Computed values

* PuCl3 (plutonium chloride) [P63/m, no. 176]: r2SCAN meta-GGA total spin moment per formula unit 5.0 μB
* Mg3Na4Sb2O10 [P-1, no. 2]: r2SCAN meta-GGA total spin moment per formula unit 0.00 μB
* LiMgAs (lithium magnesium arsenide) [Pnma, no. 62]: HSE06+D3 total spin moment per formula unit 0.00 μB
* SrVF6 [R-3m]: PBEsol+SOC (remark: another spin order may be lower) total spin moment per formula unit 1.00 μB